{"formula": "MgCdZn2O4", "sg": "I-42m", "case": "(001) surface, ending in half a plane of Zn over 2 O, from the bulk band edges", "xc": "HSE06", "surface electron affinity χ [eV]": 3.95}
{"formula": "As2CaIn2(0001) surface", "sg": "R-3m", "case": "top layer In, then As, from the bulk band edges", "xc": "HSE06", "surface electron affinity χ [eV]": 3.68}
{"formula": "MgCN2", "sg": "P63/mmc", "case": "(11-20) surface, 6.5 Å film", "xc": "HSEsol", "surface electron affinity χ [eV]": 1.71}
{"formula": "MgNi2O4(110) surface", "sg": "I41/a", "case": "top layer O, then Ni2O2, from the bulk band edges", "xc": "HSE06", "surface electron affinity χ [eV]": 5.41}
{"formula": "CdZnSi2As4", "sg": "I-4", "case": "(100) surface, ending in As over As and CdZnSi2, from the bulk band edges", "xc": "HSE06", "surface electron affinity χ [eV]": 3.62}
{"formula": "AgF(0001) surface", "sg": "P63/mmc", "case": "top layer half a layer of F, then Ag, from the bulk band edges", "xc": "r2SCAN", "surface electron affinity χ [eV]": 7.05}
{"formula": "Cd2MgSe2Te(11-20) surface", "sg": "P3m1", "case": "6.6 Å film", "xc": "WC", "surface electron affinity χ [eV]": 3.72}
{"formula": "BaCa2Si3O9", "sg": "P-1", "case": "(100) surface, ending in O over O and O, from the bulk band edges", "xc": "HSE06", "surface electron affinity χ [eV]": 0.47}
{"formula": "FSbSrZn(100) surface", "sg": "P4/nmm", "case": "top layer FSbSrZn, then FSbSrZn, from the bulk band edges", "xc": "r2SCAN", "surface electron affinity χ [eV]": 3.21}
{"formula": "La2O6RhSr(010) surface", "sg": "P21/c", "case": "top layer O, then O and LaO, from the bulk band edges", "xc": "HSE06", "surface electron affinity χ [eV]": 3.46}
{"formula": "Ca3As2", "sg": "P-3m1", "case": "(10-10) surface, ending in half a plane of Ca over CaAs, from the bulk band edges", "xc": "r²SCAN+rVV10", "surface electron affinity χ [eV]": 1.83}
{"formula": "weberite-type O7TaY3(110) surface", "sg": "C2221", "case": "top layer O, then 2 O, from the bulk band edges", "xc": "r2SCAN", "surface electron affinity χ [eV]": 2.24}
{"formula": "CdHg3Te5Zn(100) surface", "sg": "Imm2", "case": "9.1 Å film", "xc": "HLE16", "surface electron affinity χ [eV]": 5.16}
{"formula": "weberite-type Ag2F7InMg(011) surface", "case": "top layer half a layer of F, then F and F, from the bulk band edges", "xc": "HSE06", "surface electron affinity χ [eV]": 4.47}
{"formula": "AsCa3N(100) surface", "sg": "Pm-3m", "case": "top layer half a layer of Ca2N, then CaAs, from the bulk band edges", "xc": "r2SCAN", "surface electron affinity χ [eV]": 1.15}
{"formula": "CuCr2O6", "sg": "P-1", "case": "(010) surface, ending in half a plane of Cu over O, from the bulk band edges", "xc": "HSE06", "surface electron affinity χ [eV]": 5.09}
{"formula": "Cs3TbF6", "sg": "Fm-3m", "case": "(100) surface, ending in half a plane of Cs over F, from the bulk band edges", "xc": "r2SCAN", "remark": "4f levels left out", "surface electron affinity χ [eV]": 0.27}
{"formula": "B6Ba3O16Si2(010) surface", "sg": "P-1", "case": "top layer Ba, then O, from the bulk band edges", "xc": "r2SCAN", "surface electron affinity χ [eV]": -1.06}
{"formula": "Al7InN8(021) surface", "sg": "Cm", "case": "top layer Al4N3, then N, from the bulk band edges", "xc": "HSE06", "surface electron affinity χ [eV]": 2.17}
{"formula": "Rb2C6O4Br2·2H2O", "sg": "P21/c", "case": "(101) surface, ending in Rb (out of RbC2O2H) over Br, half a plane of H, O, C, C2O2H (out of RbC2O2H), RbC2O2H, C, O, Br, 2 H, Br, O, C, RbC2O2H and RbC2O2H, from the bulk band edges", "xc": "r²SCAN+rVV10", "surface electron affinity χ [eV]": 3.05}
{"formula": "F8SbY(001) surface", "sg": "P21/m", "case": "top layer half a layer of F, then half a layer of F and Sb, from the bulk band edges", "xc": "HSE06", "surface electron affinity χ [eV]": 5.07}
{"formula": "NaCuZr2F11", "sg": "P-1", "case": "(010) surface, ending in F over F and Zr, from the bulk band edges", "xc": "r2SCAN", "surface electron affinity χ [eV]": 6.14}
{"formula": "Bi2Pb2S5", "case": "2D sheet, two layers, turned 180°, S over a deeper S", "xc": "sX-LDA", "remark": "doubtful: the run may have ended in a false, metastable or unconverged electronic or spin state", "electron affinity χ [eV]": 5.58}
{"formula": "MgO8Zn7(21-30) surface", "sg": "P3m1", "case": "top layer MgZnO2, then Zn2O2, from the bulk band edges", "xc": "r2SCAN", "surface electron affinity χ [eV]": 4.44}
{"formula": "alpha-PbO2-type GeO2(021) surface", "sg": "Pbcn", "case": "top layer O, then O and Ge, from the bulk band edges", "xc": "HSE06", "surface electron affinity χ [eV]": 5.66}
{"formula": "Ba3O20Si4TeZn6(010) surface", "sg": "C2/m", "case": "top layer half a layer of O, then Ba3TeO4, from the bulk band edges", "xc": "r2SCAN", "surface electron affinity χ [eV]": 1.96}
{"formula": "YSnF7", "sg": "P21", "case": "(100) surface, ending in F over F and F, from the bulk band edges", "xc": "HSE06", "surface electron affinity χ [eV]": 4.48}
{"formula": "AgLa2OP2(110) surface", "sg": "C2/m", "case": "8.0 Å film", "xc": "PBEsol", "surface electron affinity χ [eV]": 2.50}
{"formula": "Cl3Li6N(11-20) surface", "sg": "P-3m1", "case": "3.6 Å film", "xc": "r2SCAN", "surface electron affinity χ [eV]": 1.67}
{"formula": "KBaFeO3", "sg": "Cmce", "case": "(001) surface, ending in O over Ba, from the bulk band edges", "xc": "r²SCAN+U", "surface electron affinity χ [eV]": 1.05}
{"formula": "AgCuHgS4Si(112) surface", "sg": "I-4", "case": "top layer S, then 2 S, from the bulk band edges", "xc": "HSE06", "surface electron affinity χ [eV]": 4.89}
{"formula": "Ca2(Se2O5)(SeO3)", "sg": "P-1", "case": "(001) surface, ending in O over SeO, from the bulk band edges", "xc": "r2SCAN", "surface electron affinity χ [eV]": 2.68}